DFT results

Cu3TaTe3Se (space group No. 160) by HSE06+SOC -> Sa (undoped, 900 K) 459 uV/K, c-axis Seebeck coefficient αc (undoped, T = 900 K) 322 uV/K
Ba2SrCaTe4 (barium strontium calcium telluride) (space group No. 10) by HSE06+SOC -> intrinsic Seebeck coefficient at 900 K -273 uV/K